CuInTe₂ (copper indium ditelluride) [No. 122]
functional: r2SCAN
volumetric mass density: 5.94 g cm⁻³
E_hull (compound itself excluded from the hull): -31 meV atom⁻¹
crystal binding energy relative to isolated atoms: 3.07 eV atom⁻¹
experiment: density 6.1 g/cm³ (chalcopyrite), cohesive energy 2.78 eV per atom (heat of atomization)

Ga2Si4O11 [P1]
functional: r2SCAN
E_hull (compound itself excluded from the hull): 41 meV atom⁻¹